{"compound": "Li3Ag4AuSi4P8", "space_group": "P2", "method": "r2SCAN", "volume of the conventional unit cell (Z = 1) [Å³]": 361.4, "volume per atom [Å³]": 18.07}
{"compound": "K3PuF6", "space_group": "P21/c", "method": "r2SCAN", "unit cell volume (20 atoms) [Å³]": 388.6}
{"compound": "ScInAl2N4", "space_group": "C2/m", "method": "PET-OMat-S (machine-learned potential)", "volume of the unit cell [Å³]": 165.0, "number of formula units Z": 2, "volume per atom [Å³]": 10.31}
{"compound": "ScMg7", "space_group": "I4/mmm", "method": "r2SCAN", "unit-cell volume [Å³]": 363.8, "number of atoms in the cell": 16}